First-principles data

- monoclinic HZO(001) on a bcc tantalum(100) substrate: r2SCAN+rVV10 (remark: this method missed its lab check) electronic permittivity of the film along the normal 4.79
- orthorhombic ScAlN₂(110) on a cubic iron(110) substrate: r2SCAN+rVV10 (remark: this method missed its lab check) electronic permittivity of the film along the normal 5.37
- tetragonal Zr₃GeO₈(101) on a fcc platinum(111) substrate: r2SCAN+rVV10 (remark: this method missed its lab check) electronic permittivity of the film along the normal 4.86
- rhombohedral yttrium oxyfluoride (0001) on a fcc aluminum(100) substrate: r2SCAN+rVV10 (remark: this method missed its lab check) electronic permittivity of the film along the normal 3.11